First-principles data

At the r²SCAN level, ScGa(BO3)2 in R-3 shows a Fröhlich coupling constant α for electrons of 4.28, an electron polaron binding energy of 361 meV, a valence-band Fröhlich constant of 4.40, a stabilisation energy of the hole polaron of 373 meV and an average LO phonon energy of 80 meV.

At the r²SCAN level, K3(CO3)F in R-3c shows a Fröhlich coupling constant α for electrons of 4.33, an electron polaron binding energy of 183 meV, a polaronic electron mass of 1.7 m0, a valence-band Fröhlich constant of 13.8 and an average LO phonon energy of 40 meV.

At the r²SCAN level, cubic Na$_{3}$PS$_{4}$ shows a Fröhlich coupling constant α for electrons of 3.24, an electron polaron binding energy of 82 meV, a polaronic electron mass of 1.2 m0, a valence-band Fröhlich constant of 4.43, a stabilisation energy of the hole polaron of 114 meV and a polaron effective mass m$_{p}$* (holes) of 4.0 m0.

According to r²SCAN, Sr$_{5}$CaAl$_{2}$O$_{8}$F$_{2}$ in Fmm2 has a Fröhlich coupling constant α for electrons of 2.74, an electron polaron binding energy of 147 meV, a polaronic electron mass of 0.74 m0 and an average LO phonon energy of 52 meV.

At the r2SCAN+rVV10 and r2SCAN level, As$_{2}$TeSe$_{2}$ in C2/m shows a Fröhlich coupling constant α for electrons of 0.603, an electron polaron binding energy of 10 meV and an average LO phonon energy of 17 meV.

At the r²SCAN level, the magnesium aluminum oxide MgAl$_{2}$O$_{4}$ in P3m1 shows a Fröhlich coupling constant α for electrons of 1.68, an electron polaron binding energy of 170 meV, a polaronic electron mass of 0.57 m0, a valence-band Fröhlich constant of 11.9 and an average LO phonon energy of 99 meV.

According to r²SCAN, Al$_{2}$CS in I$\bar{4}$2d has a Fröhlich coupling constant α for electrons of 0.523, an electron polaron binding energy of 39 meV, a polaronic electron mass of 0.36 m0, a valence-band Fröhlich constant of 0.928 and a stabilisation energy of the hole polaron of 69 meV.

According to r²SCAN, AlSiP in P3m1 has a Fröhlich coupling constant α for electrons of 0.154, an electron polaron binding energy of 9.0 meV, a polaronic electron mass of 0.36 m0, a valence-band Fröhlich constant of 0.177, a stabilisation energy of the hole polaron of 10 meV and a polaron effective mass m$_{p}$* (holes) of 0.52 m0.

According to r2SCAN+rVV10 and r2SCAN, the magnesium zinc tin selenide MgZnSnSe$_{4}$ in I$\bar{4}$ has a Fröhlich coupling constant α for electrons of 0.531, an electron polaron binding energy of 15 meV, a polaronic electron mass of 0.23 m0, a valence-band Fröhlich constant of 1.03, a stabilisation energy of the hole polaron of 29 meV and a polaron effective mass m$_{p}$* (holes) of 0.92 m0.

According to r²SCAN, Ca$_{2}$NbO$_{3}$N in Cmc2$_{1}$ has a Fröhlich coupling constant α for electrons of 1.99, an electron polaron binding energy of 159 meV, a polaronic electron mass of 1.2 m0 and an average LO phonon energy of 78 meV.

At the r²SCAN level, the calcium yttrium copper sulfide CaYCuS$_{3}$ in Cmcm shows a Fröhlich coupling constant α for electrons of 1.75, an electron polaron binding energy of 64 meV, a polaronic electron mass of 1.1 m0, a valence-band Fröhlich constant of 2.03, a stabilisation energy of the hole polaron of 75 meV and a polaron effective mass m$_{p}$* (holes) of 1.7 m0.

At the r2SCAN+rVV10 and r2SCAN level, BaBAsS4 in Pnma shows a Fröhlich coupling constant α for electrons of 2.15, an electron polaron binding energy of 54 meV, a polaronic electron mass of 1.2 m0, a valence-band Fröhlich constant of 3.05, a stabilisation energy of the hole polaron of 78 meV and a polaron effective mass m$_{p}$* (holes) of 3.3 m0.

According to r²SCAN, SrLa2O4 in Pnma has a Fröhlich coupling constant α for electrons of 3.57, an electron polaron binding energy of 214 meV, a polaronic electron mass of 2.7 m0 and an average LO phonon energy of 57 meV.

At the r²SCAN level, the magnesium chromium oxide MgCrO$_{4}$ in Cmcm shows a Fröhlich coupling constant α for electrons of 3.90, an electron polaron binding energy of 284 meV, a polaronic electron mass of 8.4 m0, a valence-band Fröhlich constant of 3.38, a stabilisation energy of the hole polaron of 242 meV and a polaron effective mass m$_{p}$* (holes) of 5.4 m0.

According to r²SCAN, MgHf2O5 in Cmcm has a Fröhlich coupling constant α for electrons of 1.88, an electron polaron binding energy of 152 meV, a polaronic electron mass of 0.75 m0, a valence-band Fröhlich constant of 3.55, a stabilisation energy of the hole polaron of 300 meV and an average LO phonon energy of 79 meV.

At the r²SCAN level, Pb4Zr3TiO12 in P1 shows a Fröhlich coupling constant α for electrons of 3.92, an electron polaron binding energy of 244 meV and an average LO phonon energy of 58 meV.

According to r²SCAN, Y$_{2}$GeO$_{5}$ in Pnma has a Fröhlich coupling constant α for electrons of 1.85, an electron polaron binding energy of 136 meV, a polaronic electron mass of 0.69 m0, a valence-band Fröhlich constant of 5.03, a stabilisation energy of the hole polaron of 386 meV and an average LO phonon energy of 72 meV.

According to r2SCAN+rVV10 and r2SCAN, the barium yttrium indium telluride Ba$_{2}$YInTe$_{5}$ in Cmc2$_{1}$ has a Fröhlich coupling constant α for electrons of 0.911, an electron polaron binding energy of 15 meV, a polaronic electron mass of 0.27 m0, a valence-band Fröhlich constant of 1.51, a stabilisation energy of the hole polaron of 26 meV and a polaron effective mass m$_{p}$* (holes) of 0.86 m0.

According to r²SCAN, scheelite-type AgReO$_{4}$ has a Fröhlich coupling constant α for electrons of 2.90, an electron polaron binding energy of 86 meV, a polaronic electron mass of 2.1 m0, a valence-band Fröhlich constant of 4.81, a stabilisation energy of the hole polaron of 150 meV and an average LO phonon energy of 28 meV.

At the r²SCAN level, BiAl2S4 in P4/nnc shows a Fröhlich coupling constant α for electrons of 2.68, an electron polaron binding energy of 85 meV, a valence-band Fröhlich constant of 2.39, a stabilisation energy of the hole polaron of 75 meV, a polaron effective mass m$_{p}$* (holes) of 1.9 m0 and an average LO phonon energy of 31 meV.

According to r2SCAN+rVV10 and r2SCAN, sulvanite Cu3NbTe4 in P-43m has a Fröhlich coupling constant α for electrons of 0.113, an electron polaron binding energy of 2.0 meV, a polaronic electron mass of 1.0 m0, a valence-band Fröhlich constant of 0.077, a stabilisation energy of the hole polaron of 1.3 meV and a polaron effective mass m$_{p}$* (holes) of 0.54 m0.

At the r²SCAN level, the strontium gold oxide Sr$_{5}$Au$_{2}$O$_{8}$ in I4/mmm shows a Fröhlich coupling constant α for electrons of 2.36, an electron polaron binding energy of 106 meV, a polaronic electron mass of 0.99 m0, a valence-band Fröhlich constant of 3.77, a stabilisation energy of the hole polaron of 174 meV and a polaron effective mass m$_{p}$* (holes) of 4.0 m0.

At the r2SCAN+rVV10 and r2SCAN level, spinel MgSc$_{2}$Te$_{4}$ shows a Fröhlich coupling constant α for electrons of 0.743, an electron polaron binding energy of 23 meV, a polaronic electron mass of 0.46 m0, a valence-band Fröhlich constant of 0.827, a stabilisation energy of the hole polaron of 25 meV and a polaron effective mass m$_{p}$* (holes) of 0.66 m0.

According to r2SCAN+rVV10 and r2SCAN, the barium oxide BaO in P6$_{3}$/mmc has a Fröhlich coupling constant α for electrons of 2.49, an electron polaron binding energy of 123 meV, a polaronic electron mass of 0.68 m0 and an average LO phonon energy of 48 meV.

At the r2SCAN+rVV10 and r2SCAN level, the strontium tin arsenide Sr$_{3}$Sn$_{2}$As$_{4}$ in P2$_{1}$/c shows a Fröhlich coupling constant α for electrons of 0.816, an electron polaron binding energy of 18 meV, a valence-band Fröhlich constant of 0.872, a stabilisation energy of the hole polaron of 19 meV and a polaron effective mass m$_{p}$* (holes) of 0.81 m0.

At the r²SCAN level, TbB$_{3}$O$_{6}$ in C2/c shows a Fröhlich coupling constant α for electrons of 5.35, an electron polaron binding energy of 413 meV, a valence-band Fröhlich constant of 4.60, a stabilisation energy of the hole polaron of 349 meV and an average LO phonon energy of 71 meV.

At the r2SCAN+U level, the magnesium nickel fluoride MgNiF$_{6}$ in R$\bar{3}$ shows a Fröhlich coupling constant α for electrons of 6.83, a valence-band Fröhlich constant of 6.55 and an average LO phonon energy of 62 meV.

At the r²SCAN level, Ca2P2O7·2H2O in P-1 shows a Fröhlich coupling constant α for electrons of 2.75, an electron polaron binding energy of 184 meV, a polaronic electron mass of 0.95 m0, a valence-band Fröhlich constant of 11.1 and an average LO phonon energy of 64 meV.

At the r2SCAN+rVV10 and r2SCAN level, the potassium zinc arsenide KZnAs in P6$_{3}$/mmc shows a Fröhlich coupling constant α for electrons of 0.322, an electron polaron binding energy of 7.4 meV, a polaronic electron mass of 0.094 m0, a valence-band Fröhlich constant of 0.644 and a stabilisation energy of the hole polaron of 15 meV.

At the r2SCAN+rVV10 and r2SCAN level, NaNdSe2 in R-3m shows a Fröhlich coupling constant α for electrons of 1.75, an electron polaron binding energy of 47 meV, a polaronic electron mass of 0.68 m0 and an average LO phonon energy of 26 meV.

According to r²SCAN, Cu$_{2}$Al$_{2}$SeS$_{3}$ in C2 has a Fröhlich coupling constant α for electrons of 0.324, an electron polaron binding energy of 16 meV, a polaronic electron mass of 0.28 m0, a valence-band Fröhlich constant of 0.639 and a stabilisation energy of the hole polaron of 33 meV.

At the r2SCAN+rVV10 and r2SCAN level, Sr3As2 in Pnma shows a Fröhlich coupling constant α for electrons of 0.850, an electron polaron binding energy of 18 meV, a polaronic electron mass of 0.25 m0, a valence-band Fröhlich constant of 1.70, a stabilisation energy of the hole polaron of 37 meV and a polaron effective mass m$_{p}$* (holes) of 1.2 m0.